{"compound": "LaTa₃O₉", "space_group": "C2/m", "system": "W substituting for Ta, site multiplicity 4, Wyckoff letter i, coordinates 0.25, 0, 0.73", "method": "DFT-HSE06", "remark": "further charges may be stable", "transition level above valence band (+1/0) [eV]": 3.31, "transition level below conduction band (+1/0) [eV]": 0.48}
{"compound": "zinc-blende GaAs", "system": "defect pair of the As vacancy and Be substituting for Ga", "method": "DFT-r2SCAN", "transition level above valence band (+2/0) [eV]": 0.08}
{"compound": "BaSnF6", "space_group": "R-3", "system": "Nb on Sn's site", "method": "r2SCAN with HSE06 band edges", "transition level above valence band (0/-1) [eV]": 7.02}
{"compound": "Ca₂TiSnSi₂O₁₀", "space_group": "P1̄", "system": "N substituting for O, site multiplicity 2, Wyckoff letter i, coordinates 0.1, 0.68, 0.87", "method": "r2SCAN with HSE06 band edges", "remark": "further charges may be stable", "transition level above valence band (+3/+2) [eV]": 0.64, "transition level below conduction band (+3/+2) [eV]": 4.41, "transition level above valence band (+2/0) [eV]": 1.72, "transition level below conduction band (+2/0) [eV]": 3.33, "transition level above valence band (0/-1) [eV]": 2.12, "transition level below conduction band (0/-1) [eV]": 2.92}
{"compound": "AgBiP₂Se₆", "space_group": "R3̄", "system": "P vacancy, on the 6c site with fractional coordinates (0, 0, 0.22)", "method": "r2SCAN+rVV10 with HSE06 band edges", "remark": "further charges may be stable", "transition level above valence band (+1/-1) [eV]": 0.93, "transition level below conduction band (+1/-1) [eV]": 1.12, "transition level above valence band (-1/-3) [eV]": 1.36, "transition level below conduction band (-1/-3) [eV]": 0.68}
{"compound": "La₃CuSiSe₇", "space_group": "P6₃", "system": "P substituting for Si", "method": "r2SCAN+rVV10 with HSE06 band edges", "remark": "further charges may be stable", "transition level above valence band (+1/-1) [eV]": 1.51, "transition level below conduction band (+1/-1) [eV]": 0.77}
{"compound": "Cd2Si2AsP3", "space_group": "C2", "system": "Ce on Cd's site", "method": "DFT-HSE06", "transition level above valence band (+1/0) [eV]": 1.85, "transition level below conduction band (+1/0) [eV]": 0.06}
{"compound": "Al₃O₃N", "space_group": "R3̄m", "system": "native N interstitial", "method": "r2SCAN with HSE06 band edges", "remark": "further charges may be stable", "transition level above valence band (+3/+2) [eV]": 0.38, "transition level below conduction band (+3/+2) [eV]": 5.48, "transition level above valence band (+2/+1) [eV]": 1.14, "transition level below conduction band (+2/+1) [eV]": 4.72, "transition level above valence band (+1/0) [eV]": 2.51, "transition level below conduction band (+1/0) [eV]": 3.34}
{"compound": "Bi₂Si₃O₉", "space_group": "P6₃/m", "system": "N substituting for O, site multiplicity 12, Wyckoff letter i, coordinates 0.08, 0.66, 0.61", "method": "r2SCAN with HSE06 band edges", "transition level above valence band (+1/0) [eV]": 0.76, "transition level below conduction band (+1/0) [eV]": 4.32, "transition level above valence band (0/-1) [eV]": 1.92, "transition level below conduction band (0/-1) [eV]": 3.17}
{"compound": "HfO₂", "space_group": "Pca2₁", "system": "defect pair of Sc substituting for Hf and La substituting for Hf", "method": "DFT-r2SCAN", "remark": "the host may rearrange around La_Hf–Sc_Hf(0)", "transition level above valence band (0/-2) [eV]": 0.50}
{"compound": "CuAuSe₄", "space_group": "P2₁/m", "system": "N substituting for Se, site multiplicity 2, Wyckoff letter e, coordinates 0.57 0.25 0.63", "method": "r2SCAN with HSE06 band edges", "transition level above valence band (0/-1) [eV]": 0.11, "transition level below conduction band (0/-1) [eV]": 0.37}
{"compound": "CuTiPSe5", "space_group": "P-1", "system": "interstitial Cu", "method": "DFT-HSE06", "transition level above valence band (+1/0) [eV]": 0.45, "transition level below conduction band (+1/0) [eV]": 0.48}
{"compound": "cristobalite-like BPO₄", "system": "native O interstitial", "method": "r2SCAN with HSE06 band edges", "remark": "further charges may be stable", "transition level above valence band (+1/0) [eV]": 1.68, "transition level below conduction band (+1/0) [eV]": 7.84, "transition level above valence band (0/-1) [eV]": 4.81, "transition level below conduction band (0/-1) [eV]": 4.71, "transition level above valence band (-1/-2) [eV]": 6.14, "transition level below conduction band (-1/-2) [eV]": 3.37}
{"compound": "4H-SiC", "system": "defect pair of S substituting for C and O substituting for C", "method": "DFT-r2SCAN", "remark": "O_C–S_C(+4) may not be converged", "transition level above valence band (+4/+2) [eV]": 0.40}
{"compound": "Cu₂TiTe₃", "space_group": "C2/m", "system": "Al substituting for Ti", "method": "DFT-HSE06", "transition level above valence band (0/-1) [eV]": 0.01, "transition level below conduction band (0/-1) [eV]": 0.38}
{"compound": "B-Ta₂O₅", "space_group": "C2/c", "system": "Pd at an interstitial site", "method": "r2SCAN with HSE06 band edges", "remark": "further charges may be stable", "transition level above valence band (+1/0) [eV]": 2.84, "transition level below conduction band (+1/0) [eV]": 1.86}
{"compound": "amorphous Al2O3", "system": "Ti on Al's site, mean over sites", "method": "DFT-r2SCAN", "remark": "the same calculation in HSE06 failed its lab check; a learned potential made the glass", "transition level above valence band (+1/0) [eV]": 2.74, "transition level above valence band (0/-1) [eV]": 4.31}
{"compound": "diamond cubic Si", "space_group": "Fd-3m", "system": "Al on Si's site next to S on Si's site", "method": "DFT-r2SCAN", "transition level above valence band (+1/0) [eV]": 0.58}
{"compound": "ordered W₀.₅Mo₀.₅Se₂", "space_group": "Cmm2", "system": "W vacancy", "method": "DFT-HSE06", "remark": "further charges may be stable", "transition level above valence band (0/-1) [eV]": 0.50, "transition level below conduction band (0/-1) [eV]": 1.00, "transition level above valence band (-1/-2) [eV]": 0.97, "transition level below conduction band (-1/-2) [eV]": 0.53, "transition level above valence band (-2/-3) [eV]": 1.26, "transition level below conduction band (-2/-3) [eV]": 0.23}
{"compound": "Li2ScIO6", "space_group": "R3", "system": "Cr on Sc's site", "method": "DD-RSH-CAM", "transition level above valence band (+3/+2) [eV]": 0.06, "transition level below conduction band (+3/+2) [eV]": 6.46, "transition level above valence band (+2/+1) [eV]": 1.04, "transition level below conduction band (+2/+1) [eV]": 5.48, "transition level above valence band (+1/0) [eV]": 1.17, "transition level below conduction band (+1/0) [eV]": 5.35}
{"compound": "HfZrO4", "space_group": "P21", "system": "P on O's site, site 2a at 0.43 0.14 0.37", "method": "r2SCAN with HSE06 band edges", "remark": "further charges may be stable", "transition level above valence band (+3/+1) [eV]": 2.75, "transition level below conduction band (+3/+1) [eV]": 2.95, "transition level above valence band (+1/-1) [eV]": 3.20, "transition level below conduction band (+1/-1) [eV]": 2.50}
{"compound": "B4 ZnO", "system": "defect pair of N substituting for O and Ag substituting for Zn", "method": "DFT-r2SCAN", "remark": "at or just beyond a band edge in HSE06", "transition level above valence band (-1/-2) [eV]": 1.85}
{"compound": "Cs₂UO₂(P₂O₇)", "space_group": "Pmmn", "system": "native Cs interstitial", "method": "r2SCAN with HSE06 band edges", "remark": "further charges may be stable", "transition level above valence band (+1/0) [eV]": 3.01, "transition level below conduction band (+1/0) [eV]": 1.34}
{"compound": "NaErO₂", "space_group": "C2/c", "system": "N substituting for O, Wyck. 8f, x/a = 0.23, y/b = 0.31, z/c = 0.71", "method": "r2SCAN with HSE06 band edges", "remark": "4f levels left out", "transition level above valence band (0/-1) [eV]": 2.49, "transition level below conduction band (0/-1) [eV]": 3.38}
{"compound": "ordered Cd₀.₇₅Zn₀.₂₅Se", "space_group": "P4̄3m", "system": "Se vacancy", "method": "DFT-HSE06", "transition level above valence band (+2/0) [eV]": 1.07, "transition level below conduction band (+2/0) [eV]": 0.63}
{"compound": "Al₅C₃N", "space_group": "P6₃/mmc", "system": "Si substituting for N", "method": "DFT-HSE06", "remark": "further charges may be stable", "transition level above valence band (+3/+2) [eV]": 0.79, "transition level below conduction band (+3/+2) [eV]": 1.53, "transition level above valence band (+2/+1) [eV]": 0.83, "transition level below conduction band (+2/+1) [eV]": 1.48, "transition level above valence band (+1/-1) [eV]": 1.92, "transition level below conduction band (+1/-1) [eV]": 0.39}
{"compound": "NH₄CsF₂", "space_group": "Pnma", "system": "Ba substituting for Cs", "method": "r2SCAN with HSE06 band edges", "transition level above valence band (+1/0) [eV]": 7.60, "transition level below conduction band (+1/0) [eV]": 0.12}
{"compound": "Be₂GeSiP₄", "space_group": "I4̄", "system": "Sm substituting for Ge", "method": "r2SCAN with HSE06 band edges", "remark": "4f levels left out", "transition level above valence band (0/-1) [eV]": 0.24, "transition level below conduction band (0/-1) [eV]": 1.34}
{"compound": "BaZn₂(PO₄)₂", "space_group": "P2₁/c", "system": "Ba vacancy", "method": "DFT-HSE06", "transition level above valence band (0/-1) [eV]": 0.82, "transition level below conduction band (0/-1) [eV]": 5.29, "transition level above valence band (-1/-2) [eV]": 1.31, "transition level below conduction band (-1/-2) [eV]": 4.80}
{"compound": "Bi₃In₄S₁₀", "space_group": "P1̄", "system": "In vacancy, site multiplicity 2, Wyckoff letter i, coordinates 0.13, 0.88, 0.06", "method": "r2SCAN with HSE06 band edges", "remark": "further charges may be stable", "transition level above valence band (+3/+1) [eV]": 0.41, "transition level below conduction band (+3/+1) [eV]": 1.17, "transition level above valence band (+1/-1) [eV]": 0.53, "transition level below conduction band (+1/-1) [eV]": 1.05}
{"compound": "HgCd₂SeS₂", "space_group": "Cmc2₁", "system": "Cd vacancy", "method": "DFT-HSE06", "remark": "further charges may be stable", "transition level above valence band (+4/+2) [eV]": 0.05, "transition level below conduction band (+4/+2) [eV]": 1.34, "transition level above valence band (+2/0) [eV]": 0.67, "transition level below conduction band (+2/0) [eV]": 0.73, "transition level above valence band (0/-2) [eV]": 0.86, "transition level below conduction band (0/-2) [eV]": 0.53}
{"compound": "fergusonite HoTaO₄", "space_group": "C2/c", "system": "O vacancy, Wyck. 8f, x/a = 0.24, y/b = 0.47, z/c = 0.21", "method": "DD-RSH-CAM", "remark": "4f levels left out", "transition level above valence band (-1/-2) [eV]": 6.61}